DFT results

DFT (r2SCAN) gives AlAg2Zr2 (I4/mmm) a width of the hyperbolic energy window of 0.00 eV, a chroma √(a*² + b*²) of 4, a CIE 1976 lightness (L*) of 77, a redness (a*) of 2, a b* of -3 and a minimum plasma energy over polarizations of 3.36 eV.
DFT (r2SCAN) predicts that Ag2Mg4Li2Si3 (Immm) has a width of the hyperbolic energy window of 0.00 eV, a chroma √(a*² + b*²) of 6, a CIE 1976 lightness (L*) of 79, a redness (a*) of 2, a b* of -5 and a minimum plasma energy over polarizations of 1.52 eV.
DFT (r2SCAN) predicts that Ir6GeP2 (Immm) has a width of the hyperbolic energy window of 0.00 eV, a chroma √(a*² + b*²) of 13, a CIE 1976 lightness (L*) of 68, a redness (a*) of 11, a b* of -6 and an α_sol (flat surface) of 31 %.
DFT (r2SCAN) predicts that SrHg3 (P63/mmc) has a width of the hyperbolic energy window of 0.00 eV, a chroma √(a*² + b*²) of 9, a CIE 1976 lightness (L*) of 77, a redness (a*) of 5, a b* of -7 and a minimum plasma energy over polarizations of 5.01 eV.
r2SCAN+rVV10 predicts that HgBaSbP (P4/nmm) has a width of the hyperbolic energy window of 1.05 eV, a chroma √(a*² + b*²) of 11, a CIE 1976 lightness (L*) of 68, a redness (a*) of 3, a b* of -10 and a minimum plasma energy over polarizations of 0.96 eV.
DFT (r2SCAN) gives In3MgLi2 (Pmma) a width of the hyperbolic energy window of 0.00 eV, a chroma √(a*² + b*²) of 6, a CIE 1976 lightness (L*) of 92, a redness (a*) of -1, a b* of 6 and a minimum plasma energy over polarizations of 6.16 eV.
r2SCAN+rVV10 gives BiSn4TlBa2 (R-3m) a width of the hyperbolic energy window of 0.00 eV, a chroma √(a*² + b*²) of 1, a CIE 1976 lightness (L*) of 83, a redness (a*) of -1, a b* of 1 and a minimum plasma energy over polarizations of 2.79 eV.
DFT (r2SCAN) predicts that Sn2Mg2Ba (P4/nmm) has a width of the hyperbolic energy window of 0.83 eV, a chroma √(a*² + b*²) of 8, a CIE 1976 lightness (L*) of 75, a redness (a*) of -3, a b* of -7 and a minimum plasma energy over polarizations of 0.51 eV.
DFT (r2SCAN) predicts that GaMgLi (P63/mmc) has a width of the hyperbolic energy window of 0.00 eV, a chroma √(a*² + b*²) of 5, a CIE 1976 lightness (L*) of 89, a redness (a*) of 1, a b* of 5 and a minimum plasma energy over polarizations of 6.37 eV.
r2SCAN+rVV10 predicts that Ti2O2N (P-3m1) has a width of the hyperbolic energy window of 0.00 eV, a chroma √(a*² + b*²) of 36, a CIE 1976 lightness (L*) of 42, a redness (a*) of 34, a b* of -13 and a minimum plasma energy over polarizations of 2.03 eV.
DFT (r2SCAN) gives PdMgLu (P-62m) a width of the hyperbolic energy window of 0.00 eV, a chroma √(a*² + b*²) of 7, a CIE 1976 lightness (L*) of 83, a redness (a*) of -2, a b* of 6 and a minimum plasma energy over polarizations of 3.02 eV.
DFT (r2SCAN) gives Pd4MgLu3 (Im-3m) a width of the hyperbolic energy window of 0.00 eV, a chroma √(a*² + b*²) of 25, a CIE 1976 lightness (L*) of 81, a redness (a*) of 11, a b* of 23 and a minimum plasma energy over polarizations of 6.28 eV.
DFT (r2SCAN) gives InMg2Li2 (R3m) a width of the hyperbolic energy window of 0.00 eV, a chroma √(a*² + b*²) of 9, a CIE 1976 lightness (L*) of 85, a redness (a*) of 5, a b* of -7 and a minimum plasma energy over polarizations of 5.40 eV.
r2SCAN+rVV10 gives Hg7Sb2 (R-3) a width of the hyperbolic energy window of 0.00 eV, a chroma √(a*² + b*²) of 3, a CIE 1976 lightness (L*) of 89, a redness (a*) of 0.00, a b* of 3 and a minimum plasma energy over polarizations of 1.94 eV.
DFT (r2SCAN) gives ScMg3Pt4 (Im-3m) a width of the hyperbolic energy window of 0.00 eV, a chroma √(a*² + b*²) of 13, a CIE 1976 lightness (L*) of 88, a redness (a*) of -1, a b* of 13 and a minimum plasma energy over polarizations of 5.83 eV.
r2SCAN+D4 gives Zr2BCl2 (P-3m1) a width of the hyperbolic energy window of 0.89 eV, a chroma √(a*² + b*²) of 19, a CIE 1976 lightness (L*) of 59, a redness (a*) of 12, a b* of 15 and a minimum plasma energy over polarizations of 0.42 eV.
r2SCAN+rVV10 gives IrTeCl (P42/mmc) a width of the hyperbolic energy window of 0.80 eV, a chroma √(a*² + b*²) of 3, a CIE 1976 lightness (L*) of 71, a redness (a*) of -2, a b* of 3 and a minimum plasma energy over polarizations of 0.33 eV.
DFT (r2SCAN) gives ZrNbP (Pnma) a width of the hyperbolic energy window of 0.00 eV, a chroma √(a*² + b*²) of 4, a CIE 1976 lightness (L*) of 79, a redness (a*) of -1, a b* of 3 and a minimum plasma energy over polarizations of 3.00 eV.
DFT (r2SCAN) predicts that Li2NiSn2 (I41/amd) has a width of the hyperbolic energy window of 0.00 eV, a chroma √(a*² + b*²) of 6, a CIE 1976 lightness (L*) of 70, a redness (a*) of -3, a b* of -5 and a minimum plasma energy over polarizations of 4.72 eV.
DFT (r2SCAN) predicts that Ti4MgN5 (Immm) has a width of the hyperbolic energy window of 0.00 eV, a chroma √(a*² + b*²) of 30, a CIE 1976 lightness (L*) of 58, a redness (a*) of 26, a b* of 14 and a minimum plasma energy over polarizations of 3.36 eV.
DFT (r2SCAN) gives C14 CaAl2 (P63/mmc) a width of the hyperbolic energy window of 0.00 eV, a chroma √(a*² + b*²) of 3, a CIE 1976 lightness (L*) of 80, a redness (a*) of 1, a b* of -3 and a minimum plasma energy over polarizations of 4.45 eV.
DFT (r2SCAN) predicts that Al6Cu2Pd (P-62m) has a width of the hyperbolic energy window of 0.00 eV, a chroma √(a*² + b*²) of 3, a CIE 1976 lightness (L*) of 85, a redness (a*) of 1, a b* of -3 and a minimum plasma energy over polarizations of 6.01 eV.
DFT (r2SCAN) predicts that Pd4Nb5As4 (I4/m) has a width of the hyperbolic energy window of 0.00 eV, a chroma √(a*² + b*²) of 1, a CIE 1976 lightness (L*) of 76, a redness (a*) of -1, a b* of 1 and a minimum plasma energy over polarizations of 2.31 eV.
r2SCAN+rVV10 gives Bi4PbHg3Li2 (Pmmm) a width of the hyperbolic energy window of 0.00 eV, a chroma √(a*² + b*²) of 3, a CIE 1976 lightness (L*) of 93, a redness (a*) of 1, a b* of 3 and a minimum plasma energy over polarizations of 4.76 eV.